{"compound": "CsGaUO2(PO4)2", "space_group": "P-1", "method": "r2SCAN", "stiffness coefficient c24 [GPa]": 4.7, "stiffness coefficient c25 [GPa]": -2.2, "stiffness coefficient c26 [GPa]": -5.5, "stiffness coefficient c34 [GPa]": -7.6, "stiffness coefficient c35 [GPa]": -22.2, "stiffness coefficient c36 [GPa]": -2.3}